Simulation summary

Formula, Functional, Remark, Result
orthorhombic ScAlN2 (010) [wurtzite (10-10)] covered by cubic CaO (100), r²SCAN+rVV10 with HSE06 band edges, -, ΔEv (CaO relative to ScAlN2) -1.39 eV; ΔEc (CaO relative to ScAlN2) -0.292 eV
trigonal Mg3Nb6O11 (11-20) covered by cubic SrO (100), r²SCAN+rVV10 with HSE06 band edges, -, ΔEv (SrO relative to Mg3Nb6O11) -2.72 eV; ΔEc (SrO relative to Mg3Nb6O11) 0.88 eV
cubic DyNiSb (110) covered by cubic GaSb (110), r²SCAN+rVV10 with HSE06 band edges, 4f levels left out, ΔEv (GaSb relative to DyNiSb) -0.214 eV; ΔEc (GaSb relative to DyNiSb) -0.0313 eV
trigonal SrZn2As2 (0001) covered by cubic BN (110), r²SCAN+rVV10 with HSE06 band edges, -, ΔEv (BN relative to SrZn2As2) -3.18 eV; ΔEc (BN relative to SrZn2As2) 1.53 eV
Pbam PbZrO3(100) on P21/c HfO2(111), r²SCAN+rVV10 with HSE06 band edges, -, ΔEv (PbZrO3 relative to HfO2) 2.33 eV; ΔEc (PbZrO3 relative to HfO2) 0.20 eV
orthorhombic CaSnO3 (001) covered by cubic MgAl2O4 (110), r²SCAN+rVV10 with HSE06 band edges, -, ΔEv (MgAl2O4 relative to CaSnO3) -0.108 eV; ΔEc (MgAl2O4 relative to CaSnO3) 2.95 eV
I-42d CuInSe2(110) on P-4m2 Ga2AsP(100) [zincblende (110)], r²SCAN+rVV10, not checked against measurements, ΔEv (CuInSe2 relative to Ga2AsP) 0.23 eV; ΔEc (CuInSe2 relative to Ga2AsP) -1.14 eV
P-421m BaSe3(100) on P63mc InN(0001)A, r²SCAN+rVV10 with HSE06 band edges, -, ΔEv (BaSe3 relative to InN) 0.41 eV; ΔEc (BaSe3 relative to InN) 1.58 eV